compound; space group; method; conventional cell volume (Z = 3) [Å³]; volume per atom [Å³]
NaBaAs; P-62m; r2SCAN; 273.1; 30.34